compound & symmetry & functional & result \\
\hline
Na4NiSeO6 & C2, monoclinic & r2SCAN+U & mean Bader charge (Na) 0.86 e; mean Bader charge (Ni) 1.28 e; mean Bader charge (Se) 2.75 e; mean Bader charge (O) -1.25 e \\
LaZr4Se8 & R-3m, rhombohedral & r2SCAN+rVV10 & resistivity times mean free path along worst axis 177 ×10⁻¹⁶ Ω m² \\